Calculations on the 99Ru Mössbauer spectrum of RuPdIn2 (P4/mmm) with r2SCAN yield a Ru isomer shift relative to Ru metal of -0.81 mm/s, a Ru quadrupole interaction eQV_zz of 0.16 mm/s, a principal component of the electric field gradient at the ruthenium site of 2.06 ×10²¹ V/m² and an EFG asymmetry parameter η at the Ru site of 0.00.

Calculations on NbO2 (P21/c) with r2SCAN yield an averaged Nb self-IFC of 396 N/m and an averaged O self-IFC of 203 N/m.

Calculations on Ag6SeSF2 (P1) with r2SCAN yield an electron effective mass along a direction 9° from [1−11] of 0.29 m_e, an electron effective mass along a direction 19° from [11−1] of 0.42 m_e and an electron effective mass along a direction 17° from [1−1−1] of 0.77 m_e.

Calculations on LaMnNi2 (P4/mmm) with r2SCAN yield an E_f of -0.07 eV per atom.

Calculations on NiSn4 (P4/mmm) with r2SCAN yield a mean Bader atomic volume of nickel of 14.8 Å^3 and a mean Bader atomic volume of tin of 25.9 Å^3.

With PBEsol, we obtain for Ga4PAsSb2 (P-4m2) a frequency of the lowest Γ-point optical mode (negative values denote imaginary frequencies) of 49.97 1/cm.

Calculations on Nb3Fe2 (P4/mmm) with r²SCAN + spin-orbit coupling yield a magnetic anisotropy constant K of 0.27 MJ/m³, a magnetic anisotropy energy (MAE) of 0.066 meV per magnetic atom, an anisotropy field B_a of 2.0 T, a magnetic hardness parameter κ of 1.69, a theoretical maximum energy product of 24 kJ/m³ and a spin magnetization of 0.35 T.

Calculations on Li2NiCr(PO4)2 (P21/m) with r²SCAN+U yield a Cr NQCC (absolute value) of 33.4 MHz and a highest Cr NQR frequency of 16.7 MHz.